Computed values

Mg3NF3 in Pm-3m by r2SCAN -> formation energy -2.81 eV/atom